Simulation summary

nickelblödite (Na₂Ni(SO₄)₂·4H₂O)
functional: r2SCAN+U
2p-projected electron count per O site in the occupied bands: 5.0
occupied O 2p band center relative to the valence band maximum: -3.23 eV

SrLaON (space group Pbcm)
functional: DFT-r2SCAN
2p-projected electron count per N site in the occupied bands: 4.1
occupied N 2p band center relative to the valence band maximum: -1.13 eV